DFT results

Ba2Sb3 in Immm, orthorhombic / r2SCAN+rVV10 / electric field gradient (EFG) Vzz at barium nuclei 4.31 ×10²¹ V/m² / (Vxx − Vyy)/Vzz at the Ba site 0.55 / Ba quadrupolar coupling magnitude 24.6 MHz / highest ν_NQR(Ba) 12.9 MHz
CGa24O48Si5 in P2/m, monoclinic / r2SCANh / net magnetization 0.00 μ_B/atom